| Compound | Space group | Theory | Result |
|---|---|---|---|
| Ga4Al2PSb5 | P3m1 | vdW-DF-cx | unit cell volume (Z = 1) 337.7 Å³; volume per atom 28.14 Å³ |
| CdZn2O3 | P63mc | PET-MAD-S 1.6 (machine-learned potential) | unit cell volume (12 atoms) 157.8 Å³ |
| Sb2SeTe2 | R-3m | PBE+D3(BJ) | unit cell volume (hexagonal axes, 30 atoms) 887.5 Å³ |
| HfZr3Ni2Ge2Si2 | Cm | DFT (r2SCAN) | unit cell volume 324.7 Å³; number of atoms in the cell 20 |
| NaMgSnCl6 | P-31c | r²SCAN+rVV10 | unit cell volume (18 atoms) 446.2 Å³; volume per atom 24.79 Å³ |
| NbVB2 | Pmc21 | SG4 | unit cell volume 81.02 Å³; number of atoms in the cell 8 |
| MnAu3Ga | P21/m | DFT (PBEsol) | unit cell volume 160.2 Å³; number of formula units Z 2; volume per atom 16.02 Å³ |
| CuCd2GaSe4 | I-42m | DFT (r2SCAN) | unit cell volume 402.7 Å³; number of formula units Z 2; volume per atom 25.17 Å³ |
| Cs2Te3 | Cmc21 | r²SCAN+rVV10 | unit cell volume 892.0 Å³; number of formula units Z 4; volume per atom 44.60 Å³ |
| BaCu2Ga | R-3m | DFT (r2SCAN) | unit cell volume (hexagonal axes) 269.6 Å³; number of atoms in the cell 12 |
| ordered Sc0.5Ga0.5N | R3m | DFT (r2SCAN) | unit cell volume (hexagonal axes) 156.1 Å³; number of atoms in the cell 12 |
| BSe (boron monoselenide) | R3m | DFT (LDA) | unit cell volume (hexagonal axes, 12 atoms) 189.0 Å³ |
| Cr2CN | P-3m1 | MACE-MPA-0 (machine-learned potential) | unit cell volume (8 atoms) 75.53 Å³ |
| PdPt3Te5Se3 | R3 | DFT (r2SCAN) | unit cell volume (hexagonal axes) 819.4 Å³; number of atoms in the cell 36 |
| As2S3 | P21/c | HSE06+D3 | unit cell volume (Z = 4) 435.4 Å³ |
| Pb2MgF6 | I4/mmm | SevenNet-0 (machine-learned potential) | unit cell volume (Z = 2) 256.0 Å³ |
| rock-salt SiC | Fm-3m | PET-OMAD-S (machine-learned potential) | unit cell volume (8 atoms) 65.78 Å³ |
| Ho2NiAl3 | R-3m | DFT (r2SCAN) | unit cell volume (hexagonal axes) 331.0 Å³; number of atoms in the cell 18 |
| ordered Al0.5Ga0.5As | Cm | GFN1-xTB (tight binding) | unit cell volume (8 atoms) 182.4 Å³; volume per atom 22.80 Å³ |
| HfTi2Si3 | C2/c | DFT (PBEsol) | unit cell volume 366.9 Å³; number of atoms in the cell 24; volume per atom 15.29 Å³ |
| Ba3SrCuO5 | Imm2 | DFT (r2SCAN) | unit cell volume 360.4 Å³; number of atoms in the cell 20 |
| Ti2Mo | Fmmm | PET-OMat-S (machine-learned potential) | unit cell volume (Z = 4) 198.6 Å³ |
| ε-Cu3Sn | Pmmn | DFT (PBEsol) | unit cell volume 111.1 Å³; number of atoms in the cell 8 |
| Zr3IrCoNiAl3 | P-6 | SOGGA | unit cell volume 142.7 Å³; number of atoms in the cell 9; volume per atom 15.86 Å³ |